First-principles data

At the PBEsol+DMFT at 600 K with a fixed double counting level, Pd5Se2 (C2/c) shows a magnetic-ion contribution to the states at the poorer edge of the DMFT gap (0 if there is no gap or a wide band sets it) of 0.00 %.